compound & symmetry & method & result \\
\hline
HfSSe$_7$Sn$_3$ & Cm, monoclinic & rev-vdW-DF2 & volume of the unit cell (24 atoms) 633.1 Å³ \\
Zn$_2$GeO$_4$ (zinc orthogermanate) & Pnma, orthorhombic & r²SCAN & volume of the unit cell (Z = 4) 368.2 Å³ \\